DFT results

[HSE] silicon, hafnium diffusing interstitially, q = +1, unpaired electrons: 3 (remark: If the spin changes on the way, to 1 unpaired electrons, the barrier in r2SCAN could be as low as 2.18 eV; If the spin changes on the way, to 1 unpaired electrons, the barrier in HSE06 could be as low as 2.21 eV): migration barrier (in all three dimensions) = 2.56 eV